Simulation summary

- beta-cristobalite-type germanium dioxide in No. 122: PBE (remark: doubtful) hole mass (harmonic mean over directions) 5.297 m_e
- Na2BiSbO6 in No. 146, (0001)-plane biaxial strain: +2%, cell clamped out of plane: PBE (remark: doubtful) hole mass (harmonic mean over directions) 5.715 m_e, energy relative to the unstrained cell 7.754 meV/atom
- Cu2O (cuprous oxide) in No. 224, -1.5% (001) biaxial strain: PBEsol hole mass (harmonic mean over directions) 0.358 m_e, energy relative to the unstrained cell 0.840 meV/atom, mean in-plane stress, positive in tension -0.646 GPa [experimental value: unstrained Cu2O (Pn-3m): hole mass = 0.7 m_e]
- YIn2Cu3O6 in No. 12: PBEsol+U (remark: doubtful) hole mass (harmonic mean over directions) 2.830 m_e
- InAlN2 in No. 160, +1.5% (0001) biaxial strain: r2SCAN+rVV10 hole mass (harmonic mean over directions) 0.397 m_e
- Sn3ZnO4, 2D form, +3% equibiaxial in-plane strain: PBE hole mass (harmonic mean over directions) 3.090 m_e
- zinc-blende gallium phosphide in No. 216: PBE hole mass (harmonic mean over directions) 0.214 m_e [experimental value: hole mass = 0.6 m_e (weighted average)]
- wurtzite aluminum nitride in No. 186, -1.5% (0001) biaxial strain: PBEsol hole mass (harmonic mean over directions) 0.771 m_e, energy relative to the unstrained cell 7.047 meV/atom, mean in-plane stress, positive in tension -7.239 GPa
- cubic rubidium sulfide, under uniaxial strain of +2.25% in the [001] direction: PBE (remark: doubtful) hole mass (harmonic mean over directions) 2.681 m_e
- AlBP2 in P-4m2, on the lattice of GaBP2: r2SCAN hole mass (harmonic mean over directions) 0.320 m_e
- ScAl3B2N6 in No. 8: LDA (remark: doubtful) hole mass (harmonic mean over directions) 1.058 m_e
- Ag2TaNbO6 in R-3: PBE hole mass (harmonic mean over directions) 1.850 m_e